Computed values

Compound & Symmetry & Method & Remark & Result \\
\hline
Tl2ZrB6O12 & R-3 & r2SCAN+rVV10 & - & net magnetic moment 0.00 μB/formula unit \\
monoclinic BeLuRbF$_{6}$ & P2$_{1}$/m, no. 11 & hybrid DFT (HSE06) & - & net moment 0.00 μB per formula unit \\
hexagonal Pd$_{2}$MnLi & P$\bar{6}$m2, no. 187 & DFT (r2SCAN) & - & magnetic moment 0.00 μB/formula unit \\
cubic ZnCuZrHf & F$\bar{4}$3m, no. 216 & DFT (r2SCAN) & - & total spin moment per formula unit 0.00 μB \\
hexagonal Sn$_{5}$CrHf$_{12}$C$_{6}$ & P$\bar{6}$2m, no. 189 & DFT (r2SCAN) & - & total spin moment 0.00 μB per formula unit \\
orthorhombic CoLi$_{2}$Ge$_{2}$O$_{6}$ & Fdd2, no. 43 & DFT (r2SCAN) & another spin order may be lower & magnetic moment 3.00 μB per formula unit \\
trigonal BeNi$_{2}$Co$_{3}$Ge$_{3}$ & P3m1, no. 156 & DFT (r2SCAN) & - & net moment 0.00 μB per formula unit \\
ErSCl & Pmmn & PBEsol+SOC & other calculations of this phase find no net moment & total magnetic moment 2.82 μB per formula unit \\
cubic Au$_{2}$MgY & Fm$\bar{3}$m, no. 225 & DFT (r2SCAN) & - & total magnetic moment 0.00 μB per formula unit \\
Co2Ge & Fm-3m & DFT (PBEsol) & doubtful & total magnetic moment 0.48 μB per formula unit \\
cubic Ga$_{13}$K$_{6}$Ge$_{13}$As$_{8}$ & F$\bar{4}$3m, no. 216 & r2SCAN+rVV10 & - & magnetic moment per formula unit 0.00 μB \\
Ca3IrO6 & P21/c & DFT (r2SCAN) & - & net moment 0.00 μB per formula unit \\
monoclinic Ag$_{2}$TeO$_{4}$ & C2/c, no. 15 & DFT (r2SCAN) & - & net magnetic moment 0.00 μB per formula unit \\
In12P10S3 & Cmc21 & r2SCAN+rVV10 & - & total magnetic moment 0.00 μB/formula unit \\
monoclinic ULiI$_{6}$ & C2, no. 5 & r2SCAN+rVV10 & - & total spin moment per formula unit 0.00 μB \\
Fe3Co2Pd7 & P-4m2 & DFT (PBEsol) & another spin order may be lower & magnetic moment 15.21 μB per formula unit \\
orthorhombic VTiB & Pnma, no. 62 & DFT (PBE) & - & magnetic moment 0.00 μB/formula unit \\
orthorhombic VCa$_{3}$N$_{3}$ & Cmcm, no. 63 & DFT (r2SCAN) & - & net moment 0.00 μB per formula unit \\
triclinic KNaO$_{6}$ & P$\bar{1}$, no. 2 & DFT (r2SCAN) & - & net moment per formula unit 0.00 μB \\
V4Ga2CN & P-3m1 & DFT (r2SCAN) & - & magnetic moment 0.00 μB/formula unit \\
monoclinic WCoPb$_{2}$O$_{6}$ & C2/m, no. 12 & TASK & other calculations of this phase find no net moment & net magnetic moment 3.0 μB per formula unit \\
monoclinic CoMnC$_{2}$ & Pm, no. 6 & DFT (PBEsol) & another spin order may be lower & net moment 2.28 μB per formula unit \\
monoclinic BiKTeS & P2$_{1}$/m, no. 11 & r2SCAN+rVV10 & - & net magnetic moment per formula unit 0.00 μB \\
orthorhombic MnLi$_{5}$Br$_{8}$ & Cmmm, no. 65 & r2SCAN+U & - & magnetic moment 0.00 μB/formula unit \\